{"formula": "K3Cr2P3S12", "sg": "P21/c", "xc": "DFT (PBE)", "remark": "it relaxed far from the starting structure; in its own antiferromagnetic order", "total spin moment per formula unit [μB]": 0.00}
{"formula": "orthorhombic LaTaO3(TeO3)", "sg": "Pna21", "xc": "r2SCAN meta-GGA", "total spin moment [μB per formula unit]": 0.00}
{"formula": "tetragonal NiCd2", "sg": "I4/mcm", "xc": "DFT (PBEsol)", "net moment per formula unit [μB]": 0.00}
{"formula": "tetragonal Mn4Cu3As4", "sg": "I-42m", "xc": "r2SCAN meta-GGA", "magnetic moment [μB per formula unit]": 0.00}
{"formula": "orthorhombic TlCu4Ga3Cl16", "sg": "C222", "xc": "r2SCAN meta-GGA", "total spin moment [μB/formula unit]": 0.00}
{"formula": "cubic K2CuCrF6", "sg": "Fm-3m", "xc": "r2SCAN meta-GGA", "magnetic moment [μB per formula unit]": 0.00}
{"formula": "tetragonal Y2C2Te", "sg": "I41/amd", "xc": "r²SCAN+rVV10", "total magnetic moment per formula unit [μB]": 0.00}
{"formula": "monoclinic GdC2 (gadolinium dicarbide)", "sg": "C2/c", "xc": "HSE06 hybrid DFT", "remark": "another spin order may be lower", "total magnetic moment per formula unit [μB]": 7.04}
{"formula": "monoclinic Ca2MnHfO6", "sg": "P21/c", "xc": "r²SCAN+U", "magnetic moment per formula unit [μB]": 0.00}
{"formula": "orthorhombic Ra2Pt2Hg", "sg": "Immm", "xc": "r2SCAN meta-GGA", "total magnetic moment per formula unit [μB]": 0.00}
{"formula": "monoclinic Hf2Ti3C4", "sg": "C2/m", "xc": "r2SCAN meta-GGA", "total spin moment [μB per formula unit]": 0.00}
{"formula": "Rb3OBr", "sg": "Pm-3m", "xc": "r²SCAN+rVV10", "magnetic moment per formula unit [μB]": 0.00}
{"formula": "orthorhombic CoCd3O4", "sg": "Pmmm", "xc": "DFT (PBEsol)", "net moment [μB/formula unit]": 0.00}
{"formula": "monoclinic AgPt2S3", "sg": "C2/m", "xc": "r2SCAN meta-GGA", "total spin moment [μB/formula unit]": 0.00}
{"formula": "orthorhombic Sc3NSe3", "sg": "Pnma", "xc": "HSE06 hybrid DFT", "total magnetic moment [μB per formula unit]": 0.00}
{"formula": "orthorhombic ZnSiN2 (zinc silicon nitride)", "sg": "Pmc21", "xc": "HSE06 hybrid DFT", "total spin moment [μB/formula unit]": 0.00}
{"formula": "monoclinic CoCuAl", "sg": "Pm", "xc": "DFT (PBE)", "remark": "another spin order may be lower", "magnetic moment per formula unit [μB]": 0.59}
{"formula": "cubic Nb3Co2Si", "sg": "Fd-3m", "xc": "r2SCAN meta-GGA", "magnetic moment per formula unit [μB]": 2.39}
{"formula": "tetragonal Ca2ZnN2", "sg": "I4/mmm", "xc": "r²SCAN+rVV10", "magnetic moment [μB/formula unit]": 0.00}
{"formula": "CrAl2", "sg": "Cmcm", "xc": "r2SCAN meta-GGA", "magnetic moment per formula unit [μB]": 0.00}
{"formula": "Na5V2F9", "sg": "Cm", "xc": "r²SCAN+U", "net moment [μB/formula unit]": 0.00}
{"formula": "orthorhombic BaLaCuS3", "sg": "Pnma", "xc": "r2SCAN meta-GGA", "total spin moment [μB per formula unit]": 0.00}
{"formula": "tetragonal ZrMn2Ge2", "sg": "I4/mmm", "xc": "r2SCAN meta-GGA", "total magnetic moment [μB per formula unit]": 4.93}
{"formula": "tetragonal La2MnCoSi2", "sg": "P-4m2", "xc": "DFT (PBE)", "remark": "another spin order may be lower", "magnetic moment per formula unit [μB]": 0.90}
{"formula": "rhombohedral Ba2Rh3In", "sg": "R-3m", "xc": "r2SCAN meta-GGA", "net magnetic moment [μB per formula unit]": 0.00}
{"formula": "V3GeO8", "sg": "Immm", "xc": "DFT (PBEsol)", "remark": "another spin order may be lower", "net magnetic moment [μB/formula unit]": 3.00}
{"formula": "orthorhombic Sc3Ni2Ga9", "sg": "Immm", "xc": "r2SCAN meta-GGA", "magnetic moment [μB/formula unit]": 0.00}
{"formula": "InAl4Sb5", "sg": "I-4", "xc": "r²SCAN+rVV10", "net magnetic moment [μB/formula unit]": 0.00}
{"formula": "monoclinic TaW2Mo", "sg": "C2/m", "xc": "r2SCAN meta-GGA", "total spin moment per formula unit [μB]": 0.00}
{"formula": "AgRu3", "sg": "Pm-3m", "xc": "PBE+D3(BJ)", "remark": "another spin order may be lower", "net magnetic moment [μB per formula unit]": 1.72}
{"formula": "monoclinic PtSi2As4", "sg": "P2/m", "xc": "r²SCAN+rVV10", "total spin moment [μB/formula unit]": 0.00}
{"formula": "NbSb", "sg": "P4/n", "xc": "r2SCAN meta-GGA", "total magnetic moment per formula unit [μB]": 0.00}